Calculated properties

MoZr₂B₆ [P6/mmm, #191]
functional: r2SCAN
remark: metallic, and in good metals electrons carry most of the heat
Wiedemann–Franz electronic thermal conductivity at room temperature: 34 W/m·K
bulk/shear modulus ratio: 1.24
longitudinal sound velocity: 9.10 km/s
transverse elastic wave velocity vt: 5.67 km/s
Debye velocity: 6.25 km/s
Debye temperature: 871 K
minimum lattice contribution to the thermal conductivity: 2.5 W/m·K

Au₂YBa [P4/mmm, #123]
functional: r2SCAN
remark: metallic, and in good metals electrons carry most of the heat
Wiedemann–Franz electronic thermal conductivity at room temperature: 24 W/m·K
bulk/shear modulus ratio: 2.73
longitudinal sound velocity: 2.97 km/s
transverse elastic wave velocity vt: 1.47 km/s
Debye velocity: 1.65 km/s
Debye temperature: 164 K
minimum lattice contribution to the thermal conductivity: 0.37 W/m·K